{"compound": "Cs2Ca2SbAs", "space_group": "P4mm", "method": "optPBE-vdW", "volume of the conventional unit cell [Å³]": 243.3, "number of formula units Z": 1}
{"compound": "LiBaPt3Ga", "space_group": "Amm2", "method": "r2SCAN", "volume of the conventional unit cell (Z = 2) [Å³]": 225.5}
{"compound": "K2Sn2S5", "space_group": "C2/c", "method": "r2SCAN", "volume of the conventional unit cell (Z = 4) [Å³]": 967.0}
{"compound": "SnCSi6", "space_group": "Cm", "method": "GFN1-xTB (tight binding)", "volume of the conventional unit cell [Å³]": 316.0, "number of atoms in the cell": 16}
{"compound": "Hf3Ru2NiGa2Al", "space_group": "Amm2", "method": "r2SCAN", "volume of the conventional unit cell [Å³]": 289.5, "number of formula units Z": 2}
{"compound": "Mn2Ti6N9", "space_group": "P-31m", "method": "r2SCAN", "volume of the conventional unit cell [Å³]": 173.9, "number of atoms in the cell": 17}
{"compound": "SnZn3Te4", "space_group": "P4/mmm", "method": "MACE-MPA-0 (machine-learned potential)", "volume of the conventional unit cell (Z = 1) [Å³]": 210.9}
{"compound": "Bi2RuFeO6", "space_group": "P4/mmm", "method": "MACE-MPA-0 (machine-learned potential)", "volume of the conventional unit cell [Å³]": 125.3, "number of formula units Z": 1}
{"compound": "CuY2S3", "space_group": "P-3m1", "method": "SevenNet-l3i5 (machine-learned potential)", "volume of the conventional unit cell (Z = 1) [Å³]": 118.7}
{"compound": "AlIn3Se8", "space_group": "Cm", "method": "rVV10", "volume of the conventional unit cell (24 atoms) [Å³]": 629.6}
{"compound": "Gd8CoGa3", "space_group": "P6_3mc", "method": "PBE+U", "volume of the conventional unit cell (Z = 2) [Å³]": 634.3}
{"compound": "cubic HfV2O7", "space_group": "Pa-3", "method": "HSE06", "volume of the conventional unit cell (Z = 4) [Å³]": 696.8}
{"compound": "CrAsBr", "space_group": "P3m1", "method": "rev-vdW-DF2", "volume of the conventional unit cell (Z = 1) [Å³]": 65.36}
{"compound": "Zr3Ti3C2N4", "space_group": "Pmm2", "method": "PBEsol", "volume of the conventional unit cell [Å³]": 130.4, "number of formula units Z": 1, "volume per atom [Å³]": 10.86}
{"compound": "SrCa2Sn4", "space_group": "Immm", "method": "PBEsol", "volume of the conventional unit cell [Å³]": 427.6, "number of formula units Z": 2}
{"compound": "Y2Ni2Si", "space_group": "Immm", "method": "r2SCAN", "volume of the conventional unit cell [Å³]": 177.7, "number of formula units Z": 2, "volume per atom [Å³]": 17.77}